- Au3Sn4, (100) film, about 8 Å thick (on the ordered crystal's own axes), with Bi for the outermost Sn: DFT (r2SCAN) D(E) averaged from about 0.2 eV below to about 0.2 eV above EF 0.455 states/eV per atom
- Ru2YGe2 [I4/mmm], using the CaRu2Ge2 cell parameters: DFT (r2SCAN) D(E) averaged from about 0.2 eV below to about 0.2 eV above EF 0.488 states/eV per atom, intraband plasma frequency ωp (isotropic average) 4.239 eV, free-carrier plasma energy in the ab plane 3.683 eV, Drude plasma frequency for light polarized along c 5.176 eV, ρ0λ averaged over transport directions 15.67 10⁻¹⁶ Ω m², ρλ figure of merit for basal-plane transport 19.74 10⁻¹⁶ Ω m²
- CoPt2W [Cmcm], using the WRh2Co cell parameters: DFT (PBEsol) D(E) averaged from about 0.2 eV below to about 0.2 eV above EF 0.884 states/eV per atom, spin polarization around the Fermi energy -15.53 %, maximum spin magnetic moment on a single atom 0.275 Bohr magnetons
- copper germanide [P6_3/mmc]: HSE12s D(E) averaged from about 0.2 eV below to about 0.2 eV above EF 0.210 states/eV per atom
- CuMnSc2Si4 [Amm2]: GAM D(E) averaged from about 0.2 eV below to about 0.2 eV above EF 0.493 states/eV per atom
- NiPt2 [I4/mmm]: hybrid DFT (HSE06) D(E) averaged from about 0.2 eV below to about 0.2 eV above EF 0.351 states/eV per atom, spin polarization around the Fermi energy -19.90 %, maximum spin magnetic moment on a single atom 1.309 Bohr magnetons
- PbCu3 [Pmmn]: DFT (r2SCAN) D(E) averaged from about 0.2 eV below to about 0.2 eV above EF 0.276 states/eV per atom
- Sn2GeN [P6_3/mmc]: v2-sregTM D(E) averaged from about 0.2 eV below to about 0.2 eV above EF 0.387 states/eV per atom